First-principles data

According to r2SCAN with HSE06 band edges, fluorine on the sulfur site in wurtz-stannite Li<sub>2</sub>CdSnS<sub>4</sub> (2a site at (0, 0.34, 0.11)) (remark: further charges may be stable) has a zero-phonon line for hole capture in charge state -1 of 1.92 eV, a lattice reorganization energy λ (h⁺ capture, initial q = -1) of 0.89 eV, an average phonon energy for hole capture in charge state -1 of 21 meV, a Huang–Rhys factor S (lower bound, hole capture, q = -1) of 43.1, a classical barrier ΔE<sub>b</sub> for non-radiative hole capture in the -1 charge state of 0.29 eV and a luminescence band maximum for radiative capture of a hole by the defect with charge -1 of 1.02 eV.
At the HSE06 level, hexagonal NaBaP (P-62m, no. 189) shows a high-frequency dielectric constant ε<sub>∞</sub> of 7.10, a refractive index of 2.66, a refractive index anisotropy (Δn) of 0.012, an electronic zero-frequency reflectivity R(0) of 0.206 and an α<sub>el</sub> of 13.5 Å³ per formula unit.
At the HSE12s level, tetragonal TaCo (P4/mmm, no. 123) (keeping the TaPd lattice) shows a theoretical band gap of 0.0 eV.
According to r²SCAN, tetragonal MgBeSi<sub>2</sub>As<sub>4</sub> (I-4, no. 82) has a D<sub>calc</sub> of 3.82 g/cm3, an E<sub>compound</sub> − E<sub>competing</sub> phases of 47 meV per atom and a cohesive energy E<sub>c</sub> of 3.60 eV per atom.
At the r²SCAN level, hexagonal ScCo<sub>6</sub>Ge<sub>4</sub> (P-6m2, no. 187) shows a shortest Co–Ge distance of 2.30 angstrom and a shortest Sc–Ge distance of 2.86 angstrom.
According to r²SCAN, trigonal Mg<sub>3</sub>RuZn<sub>8</sub> (P3m1, no. 156) has a reflectivity at 450 nm of 67 %, a reflectivity at 550 nm of 62 %, a reflectivity at 633 nm of 64 % and a reflectivity at 650 nm of 64 %.
According to r²SCAN, the neutral manganese vacancy in hexagonal Mn<sub>3</sub>Ge (Mn-rich) has a defect formation energy without geometry optimisation of 0.72 eV and a total magnetic moment change ΔM of -1.7 Bohr magnetons.
According to r2SCAN+U+rVV10, orthorhombic ordered TiIBr<sub>0.5</sub>Cl<sub>0.5</sub> (Pmn2<sub>1</sub>, no. 31) has an energy above the ground-state hull of 16 meV per atom, a D<sub>calc</sub> of 4.25 g/cm3 and a formation energy E<sub>f</sub> calculated with spin–orbit coupling (SOC) of -1.320 eV per atom.
According to r²SCAN, tetragonal Sr<sub>2</sub>PdAu<sub>3</sub>Sn<sub>4</sub> (P-4m2, no. 115) has a (ρλ)_max (worst transport axis) of 25.8 ×10⁻¹⁶ Ω m².
According to r²SCAN, triclinic Ti<sub>4</sub>Ta<sub>2</sub>Mo (P-1, no. 2) has a compression modulus of 147 GPa.
According to r²SCAN, hexagonal CsPuO<sub>2</sub>(CO<sub>3</sub>) (P6<sub>3</sub>/mmc, no. 194) has a net spin moment of 0.0 μB per atom.
According to r²SCAN, wurtzite ZnO (P63mc) (temperature: 300, grain: 20) has a c-axis κ<sub>lat</sub> at room temperature from first-principles Boltzmann transport (r²SCAN) of 53.39 W/m·K. In the lab, it shows a thermal conductivity of 54 W/(m K) (single crystal, along c, 300 K).